Computed values

MnScF7 [P2_1] by hybrid DFT (HSE06) → optical dielectric constant 2.65, real part of the refractive index 1.63, birefringence Δn 0.029, sub-gap reflectivity R 0.057, electronic polarisability 9.14 Å³ per formula unit
Ca3(BH4)3(BO3) [Cmc2_1], p-type conduction by HSE06 with spin–orbit coupling → peak τ-scaled power factor σS²/τ at room temperature 7.5 ×10¹⁰ W/(m K² s), peak τ-scaled power factor σS²/τ at 600 K 11 ×10¹⁰ W/(m K² s), peak τ-scaled power factor σS²/τ at 900 K 11 ×10¹⁰ W/(m K² s)
TaSnSb [Fddd] by DFT (r2SCAN) → density of states at the Fermi energy 0.40 per eV per atom
B4N3P [Pm] by DFT (LDA) → direction-averaged hole mass m_h (harmonic mean) 0.312 mₑ
rhombohedral K2LiAlF6 [R-3m], (0001) surface, ending in half a plane of Li over K, from the bulk band edges by DFT (r2SCAN) → surface ionisation energy 7.3 eV
alpha-Ti2Se by DFT (r2SCAN) → C44 99.6 GPa, C55 87.2 GPa, C66 61.1 GPa
PdSnSe3 [C2/m] by r²SCAN+rVV10 → average electron effective mass 0.35 mₑ
BiScO3/SrHf0.5Sn0.5O3 heterojunction (substrate: BaSnO3(001)) by a dielectric-dependent hybrid with spin–orbit coupling (remark: this method failed a lab check: barrier for electrons) → conduction band offset of the second layer with respect to the first layer 1.881 eV